Simulation summary

Calculations on Zr2SBr2 (R3m) with r²SCAN+rVV10 yield a unit-cell volume (hexagonal axes, Z = 3) of 328.8 Å³.

Calculations on W5Al (P4/mmm, tetragonal) with PET-OMat-S (machine-learned potential) yield a unit-cell volume (6 atoms) of 95.34 Å³ and a volume per atom of 15.89 Å³.

Calculations on Ba2MgO3 (Fddd) with r²SCAN yield a unit-cell volume (96 atoms) of 1714 Å³.

With PET-MAD-S 1.6+D3(BJ) (machine-learned potential), we obtain for CCl3F3Si (C2/m) a unit-cell volume (32 atoms) of 654.6 Å³ and a volume per atom of 20.46 Å³.

Calculations on Na2LiBr3 (C2/m) with r²SCAN+rVV10 yield a unit-cell volume of 571.4 Å³ and a number of formula units Z of 4.

With PBEsol, we obtain for Sr2Mg4BiSb3 (Amm2) a unit-cell volume of 579.4 Å³ and a number of formula units Z of 2.

Calculations on TaPt2 (Cmcm, orthorhombic) with r²SCAN yield a unit-cell volume (Z = 4) of 193.4 Å³.

With rMS-RPBEl, we obtain for MnCoIn (I4mm) a unit-cell volume of 90.89 Å³, a number of atoms in the cell of 6 and a volume per atom of 15.15 Å³.

With PBE, we obtain for CsLaAl2As2 (Pm) a unit-cell volume of 210.7 Å³ and a number of atoms in the cell of 6.

Calculations on Pt16BiSb (C2/m, monoclinic) with PBEsol yield a unit-cell volume (Z = 2) of 567.7 Å³.

Calculations on Ti3VO8 (Cm, monoclinic) with SevenNet-0 (machine-learned potential) yield a unit-cell volume of 292.4 Å³ and a number of formula units Z of 2.

Calculations on RbK4AuP2 (R-3m, rhombohedral) with HSE06 yield a unit-cell volume (hexagonal axes) of 745.8 Å³ and a number of formula units Z of 3.

With PET-OMat-S (machine-learned potential), we obtain for TiV2MoO6 (R3, rhombohedral) a unit-cell volume (hexagonal axes) of 339.1 Å³ and a number of formula units Z of 3.

With MACE-MPA-0 (machine-learned potential), we obtain for face-centered cubic Ag a unit-cell volume of 72.07 Å³, a number of atoms in the cell of 4 and a volume per atom of 18.02 Å³.

Calculations on Pb4CGe3 (Amm2) with PBEsol yield a unit-cell volume of 448.8 Å³ and a number of atoms in the cell of 16.

With HSE06, we obtain for CoVO(AsO4) (C2/c, monoclinic) a unit-cell volume of 377.6 Å³ and a number of atoms in the cell of 32.

With PBE, we obtain for Gd2Pt17 (R-3m) a unit-cell volume (hexagonal axes, Z = 3) of 1026 Å³.

Calculations on RaBiO3 (C2/m, monoclinic) with r²SCAN yield a unit-cell volume of 342.2 Å³ and a number of formula units Z of 4.

Calculations on SnGeTe2 (R-3m, rhombohedral) with r²SCAN yield a unit-cell volume (hexagonal axes) of 352.2 Å³ and a number of atoms in the cell of 12.

Calculations on Ca4MnO6 (R-3c) with r²SCAN yield a unit-cell volume (hexagonal axes, 66 atoms) of 805.9 Å³.

With PET-MAD-S 1.6 (machine-learned potential), we obtain for RuRh (P-3m1, trigonal) a unit-cell volume of 54.52 Å³, a number of formula units Z of 2 and a volume per atom of 13.63 Å³.

Calculations on PtAu (P4/mmm, tetragonal) with PBEsol yield a unit-cell volume of 31.89 Å³ and a number of atoms in the cell of 2.

With rVV10, we obtain for FePt5Zn4 (P4/mmm, tetragonal) a unit-cell volume of 148.4 Å³ and a number of formula units Z of 1.

Calculations on Pb2SnSe2S (Fmm2) with PBEsol yield a unit-cell volume (24 atoms) of 644.3 Å³.